Computed values

1. tetragonal intermetallic TiNbMo4 (space group P4/mmm), wavelength: 633, thickness: 10: PBEsol, for the best-conducting or the mean polarisation (remark: above a zero of ε1 at 1.96 eV that is too damped to count) lowest plasmon energy for the most conductive or the average polarisation 10.77 eV
2. tetragonal intermetallic CaZn2Al2 (space group I4/mmm): r²SCAN, for the best-conducting or the mean polarisation (remark: above a zero of ε1 at 1.52 eV that is too damped to count) lowest plasmon energy for the most conductive or the average polarisation 13.10 eV
3. trigonal Th3C2As (space group P-3m1), wavelength: 633, thickness: 10: PBEsol, for the best-conducting or the mean polarisation (remark: above a zero of ε1 at 0.66 eV that is too damped to count) lowest plasmon energy for the most conductive or the average polarisation 14.65 eV
4. tetragonal intermetallic PdIn2Sn2 (space group P4bm), wavelength: 532, thickness: 10: PBE, for the best-conducting or the mean polarisation lowest plasmon energy for the most conductive or the average polarisation 11.93 eV
5. trigonal intermetallic Pd3GaAl5 (space group P3m1): r²SCAN, for the best-conducting or the mean polarisation (remark: above a zero of ε1 at 2.84 eV that is too damped to count) lowest plasmon energy for the most conductive or the average polarisation 16.61 eV
6. trigonal Ti2AgSi2N5 (space group P-3m1): r²SCAN+rVV10, for the best-conducting or the mean polarisation lowest plasmon energy for the most conductive or the average polarisation 15.46 eV
7. hexagonal CaB2C6 (space group P6/mmm): r²SCAN+rVV10, for the best-conducting or the mean polarisation lowest plasmon energy for the most conductive or the average polarisation 3.47 eV
8. Li2TlGe (space group Fm-3m): r²SCAN, for the best-conducting or the mean polarisation lowest plasmon energy for the most conductive or the average polarisation 11.78 eV